| crystal | space group | theory | remark | result |
|---|---|---|---|---|
| LaSbS2Br2 | No. 14 | r²SCAN+rVV10 | - | rigidity modulus 14.7 GPa; Young's modulus E 37.2 GPa; Poisson's ratio ν 0.26; ρ 4.75 g/cm³; modulus of hydrostatic compression 23.8 GPa; universal anisotropy factor A_U 0.74 |
| a-Hf0.68Al0.2Zr0.12O1.2N0.47 | - | r²SCAN+rVV10 | a learned potential made the glass | electronic dielectric constant ε_el 5.02; total static dielectric constant 22.3 |